Calculated properties

At the r2SCAN level, Ag5Sc2F12 (space group C2/m) shows an E_form of -2.4 eV per atom.
According to r2SCAN, ScHf2O6 (space group P-62m) has an E_form of -3.4 eV per atom.
According to MS0, Al3BP4 (space group P-4m2) has an E_form of -0.6 eV per atom.
At the PBEsol level, Hf3Zn2Sn (space group P4/mmm) shows an E_form of -0.2 eV per atom.